{"compound": "tetragonal MgIrTaO6", "space_group": "P4_2nm", "system": "T/K = 600", "method": "DFT-r2SCAN", "Λ_median of heat-carrying phonons [nm]": 31, "median phonon group velocity (heat-carrying modes) [km/s]": 3.1, "median lifetime of heat-carrying phonons [ps]": 9.9}
{"compound": "Yb2IrGe2", "space_group": "C2/m", "method": "DFT-r2SCAN", "Yb-site μ_spin magnitude (incl. SOC) [Bohr magnetons]": 0.20, "total spin moment M_spin with spin–orbit coupling (SOC) [μB per formula unit]": 0.40}
{"compound": "hexagonal Mg3AuAl3Si2", "space_group": "P-62m", "method": "PET-OMat-S (machine-learned potential)", "elastic modulus C44 [GPa]": 35.06, "Poisson's ratio ν_H in the Hill approximation": 0.290, "isotropic aggregate V_P [km/s]": 5.554, "polycrystalline shear wave velocity [km/s]": 3.020, "elastic Debye temperature θ_D [K]": 383.5}
{"compound": "tetragonal HgMg4S5", "space_group": "I-4m2", "method": "DFT-HSE06", "calculated electronic band gap [eV]": 2.92}
{"compound": "rhombohedral CuInTi4Se8", "space_group": "R3m", "method": "DFT-r2SCAN", "antiferromagnetic transition temperature [K]": 131}
{"compound": "hexagonal ZrFe5", "space_group": "P6/mmm", "method": "DFT-r2SCAN", "R(450 nm) [%]": 51, "R(550 nm) [%]": 56, "R(633 nm) [%]": 60, "R(650 nm) [%]": 60}
{"compound": "tetragonal HfZrMoRh", "space_group": "P4mm", "method": "SevenNet-0 (machine-learned potential)", "frequency of the lowest Γ-point optical mode (negative values denote imaginary frequencies) [cm^-1]": 76.57}
{"compound": "Ca3LaZn4", "space_group": "P4/mmm", "method": "DFT-r2SCAN", "ε″ (interband, 3 eV)": 5.7, "ε″ (interband, 5 eV)": 3.9}
{"compound": "As0.05Sb0.6Se0.35 glass", "method": "r²SCAN+rVV10", "remark": "a learned potential made the glass", "harmonic c_V at 100 K [J g⁻¹ K⁻¹]": 0.190, "harmonic c_V at 150 K [J g⁻¹ K⁻¹]": 0.214, "harmonic c_V at 200 K [J g⁻¹ K⁻¹]": 0.224, "harmonic c_V at 250 K [J g⁻¹ K⁻¹]": 0.229, "harmonic c_V at room temperature [J g⁻¹ K⁻¹]": 0.232, "harmonic c_V at 400 K [J g⁻¹ K⁻¹]": 0.235}
{"compound": "F-43m GaAs(111)A on a P6_3/mmc InSe(0001) substrate, lattice match 2", "method": "r²SCAN+rVV10 with HSE06 band edges", "band offset VBM(film) − VBM(substrate) [eV]": 1.31, "band offset CBM(film) − CBM(substrate) [eV]": 1.50}
{"compound": "monoclinic praseodymium phosphate", "space_group": "P2_1/c", "method": "DFT-r2SCAN", "elastic constant C44 [GPa]": 54.5, "elastic constant C55 [GPa]": 49.6, "elastic constant C66 [GPa]": 52.5, "elastic constant C15 [GPa]": -1.3, "elastic constant C25 [GPa]": -18.6, "elastic constant C35 [GPa]": -16.4}
{"compound": "I4/mcm Zr2Si(101) grown on Pnnm FeAs2(010)", "method": "r²SCAN+rVV10", "remark": "this method failed a lab check: work of separation", "interfacial work of separation [J/m²]": 3.00}
{"compound": "C4Cl3CoO4Ge", "space_group": "R3", "method": "PET-OMAD-S+D3(BJ) (machine-learned potential)", "Hill-averaged shear modulus G_H [GPa]": 3.51, "polycrystalline Young's modulus (Hill) [GPa]": 9.13, "elastic modulus C11 [GPa]": 13.23, "elastic modulus C12 [GPa]": 7.84, "elastic modulus C13 [GPa]": 2.09, "elastic modulus C33 [GPa]": 19.00}
{"compound": "chalcopyrite CdGeAs2", "space_group": "I-42d", "method": "MACE-MPA-0 (machine-learned potential)", "volume [Å³/atom]": 26.3}
{"compound": "AlPSe", "space_group": "C2/m", "system": "at 300 K", "method": "r²SCAN+rVV10", "κ_L [W m-1 K-1]": 12, "lattice thermal conductivity κ_pure of isotopically pure material [W m-1 K-1]": 12, "phonon thermal conductivity κ_ph in grains of size 100 nm [W m-1 K-1]": 6.9, "lattice component of thermal diffusivity [mm²/s]": 7.6, "volumetric heat capacity at constant volume [MJ/(m³ K)]": 1.53, "specific-heat-weighted anharmonic phonon linewidth in percent of frequency": 0.84}
{"compound": "tetragonal TiNbC2", "space_group": "P4/mmm", "method": "DFT-r2SCAN", "SC gap [meV]": 0.74, "relative spread of SC gap values [%]": 69, "London penetration depth λ_L [nm]": 41, "ξ [nm]": 130, "electronic heat capacity coefficient renormalised by electron-phonon coupling [mJ/(K² mol of formula units)]": 4.4, "total DOS at the Fermi level (both spins) [per eV per atom]": 0.30}
{"compound": "CaHgO2", "space_group": "R-3m", "system": "holes", "method": "HSE06 + spin-orbit coupling", "thermopower S with 1e+18 carriers/cm³ at room temperature [μV K⁻¹]": 560, "thermopower S with 1e+19 carriers/cm³ at room temperature [μV K⁻¹]": 365, "thermopower S with 1e+20 carriers/cm³ at room temperature [μV K⁻¹]": 190, "thermopower S with 1e+21 carriers/cm³ at room temperature [μV K⁻¹]": 81}
{"compound": "monoclinic Tl2BaThI8", "space_group": "P2/m", "method": "r²SCAN+rVV10", "V_zz at the Tl nucleus [×10²¹ V/m²]": 11.0, "η_Q(Tl)": 0.27, "V_zz at the Ba nucleus [×10²¹ V/m²]": -7.53, "η_Q(Ba)": 0.86, "magnitude of the Ba quadrupole coupling constant [MHz]": 43.0, "highest NQR transition frequency for Ba [MHz]": 24.0}
{"compound": "orthorhombic K2Pd3Se4", "space_group": "Fmmm", "method": "DFT-PBEsol", "volume [Å³/atom]": 24.9}
{"compound": "tetragonal platinum(II) oxide", "space_group": "P4_2/mmc", "system": "point defect Cl_i", "method": "DFT-r2SCAN", "remark": "with the framework broken", "binding energy of a single interstitial Cl atom [eV]": -2.78}
{"compound": "trigonal Rh3Si2", "space_group": "P-3m1", "method": "DFT-r2SCAN", "first-neighbor distance r(Rh–Si) [angstrom]": 2.38}
{"compound": "cubic gallium niobate", "space_group": "F-43m", "method": "DFT-HSE06", "remark": "doubtful", "hole effective mass (harmonic mean over directions) [m₀]": 3.642}
{"compound": "hexagonal La3AgSnS7", "space_group": "P6_3", "system": "electron transport", "method": "HSE06 + spin-orbit coupling", "(S²σ/τ)_max at room temperature [×10¹⁰ W/(m K² s)]": 10, "(S²σ/τ)_max at T = 600 K [×10¹⁰ W/(m K² s)]": 20, "(S²σ/τ)_max at T = 900 K [×10¹⁰ W/(m K² s)]": 24}
{"compound": "monoclinic Nb3Te2Br4", "space_group": "C2/m", "method": "r²SCAN+D4", "rigidity modulus [GPa]": 17, "Young's modulus E [GPa]": 42}
{"compound": "tetragonal CaMo2Si2C", "space_group": "P4/mmm", "method": "DFT-r2SCAN", "magnitude of the Mo quadrupole coupling constant [MHz]": 9.77, "highest NQR transition frequency for Mo [MHz]": 2.83, "V_zz at the Si nucleus [×10²¹ V/m²]": 0.17, "η_Q(Si)": 0.00, "V_zz at the C nucleus [×10²¹ V/m²]": 2.96, "η_Q(C)": 0.00}
{"compound": "Li2UMoO6", "space_group": "P1", "method": "DFT-HSE06", "size of the largest magnetic moment inside any molybdenum atomic sphere [Bohr magnetons]": 1.02}
{"compound": "ScFe5", "space_group": "F-43m", "method": "DFT-r2SCAN", "volume [Å³/atom]": 13.3}
{"compound": "tetragonal CuAl3As2Se2", "space_group": "P-4m2", "method": "Slack's formula on r²SCAN's elastic constants", "lattice thermal conductivity estimated with the Slack equation at room temperature [W m-1 K-1]": 6.1}
{"compound": "orthorhombic Ba4Ti3O10", "space_group": "Fmm2", "system": "point defect K_Ba, on the 8c site with fractional coordinates (0, 0.2, 0.0)", "method": "r²SCAN with HSE06 band edges", "unpaired electron count at charge +1": 0.00, "unpaired electron count at charge 0": 1, "unpaired electron count at charge -1": 0.00}
{"compound": "orthorhombic Sr2AuNpS5", "space_group": "Cmc2_1", "method": "DFT-r2SCAN", "Au 5d PDOS per atom integrated over occupied states": 9.4, "DOS-weighted average of E − E_F over occupied Au 5d states [eV]": -3.96, "Np 6d PDOS per atom integrated over occupied states": 2.3, "Np 5f PDOS per atom integrated over occupied states": 3.9, "DOS-weighted average of E − E_F over occupied Np 5f states [eV]": -0.91, "S 3p PDOS per atom integrated over occupied states": 4.8}
{"compound": "monoclinic AgAuTe4", "space_group": "P2/c", "method": "r²SCAN+rVV10", "average Bader charge of Ag [e]": 0.13, "average Bader charge of Au [e]": -0.26, "average Bader charge of Te [e]": 0.03}
{"compound": "B2CN", "space_group": "Pmma", "method": "DFT-r2SCAN", "crystal density [g/cc]": 3.15, "decomposition energy ΔE_d (compound minus competing phases) [meV atom⁻¹]": 236, "cohesive energy [eV per atom]": 6.69, "density of states at the Fermi energy [per eV per atom]": 0.07}